Compound, Space group, Method, Result
YAgO₂, P6₃/mmc, optB88-vdW, volume of the conventional unit cell 133.9 Å³; number of formula units Z 2; volume per atom 16.74 Å³
FeTiN₂, R3̄m, r²SCAN+rVV10, "volume of the conventional unit cell (hexagonal axes, Z = 3) 113.5 Å³"
IrPtSn4, P4/mmm, PET-OMat-S (machine-learned potential), volume of the conventional unit cell 136.3 Å³; number of atoms in the cell 6
ScTe (scandium monotelluride), P6₃/mmc, HSE06, volume of the conventional unit cell 199.8 Å³; number of atoms in the cell 8
LaErAl₄, P6/mmm, r2SCAN, volume of the conventional unit cell (Z = 1) 133.7 Å³; volume per atom 22.28 Å³
K₂Sc₃Te₆, C2/m, r²SCAN+rVV10, volume of the conventional unit cell (Z = 2) 743.2 Å³
GeSn₃S₆Te₂, P3m1, r²SCAN+D3(BJ), volume of the conventional unit cell 291.2 Å³; number of atoms in the cell 12
durangite (NaAl(AsO₄)F), -, r2SCAN, volume of the conventional unit cell 353.6 Å³; number of atoms in the cell 32